DFT results

| compound | space group | method | result |
|---|---|---|---|
| Ca3Pd8Pt | R-3m, No. 166 | r2SCAN meta-GGA | unit cell volume (hexagonal axes) 657.4 Å³; number of atoms in the cell 36; volume per atom 18.26 Å³ |
| AlGa2N3 | P3m1, No. 156 | MACE-MPA-0+D3(BJ) (machine-learned potential) | unit cell volume 66.44 Å³; number of formula units Z 1 |
| Ga2O8Sr3Ti | Pm, No. 6 | r2SCAN meta-GGA | unit cell volume (28 atoms) 358.1 Å³ |
| Mg2B3C | Pmm2 | r2SCAN meta-GGA | unit cell volume (6 atoms) 53.52 Å³; volume per atom 8.920 Å³ |
| rock-salt PbTe | Fm-3m | WC | unit cell volume 266.2 Å³; number of formula units Z 4 |
| B2 GaNi | Pm-3m, No. 221 | GGA-PBE | unit cell volume 24.88 Å³; number of atoms in the cell 2 |
| KS2Sc | P-3m1, No. 164 | PET-OMat-S+D3(BJ) (machine-learned potential) | unit cell volume 90.26 Å³; number of atoms in the cell 4 |
| Pd2MnIn | Fm-3m | r2SCAN meta-GGA | unit cell volume 259.2 Å³; number of formula units Z 4 |